First-principles data

[r²SCAN] Ta₆GaSn [Pm3̄]: cell volume = 143.3 Å³, number of formula units Z = 1
[r²SCAN] PdNiSn₄ [P4/mmm]: volume of the unit cell (6 atoms) = 128.7 Å³
[GGA-PBEsol] VO₂(R): volume of the conventional unit cell (6 atoms) = 58.28 Å³
[GGA-PBEsol] Ru [Im-3m]: unit cell volume (2 atoms) = 27.44 Å³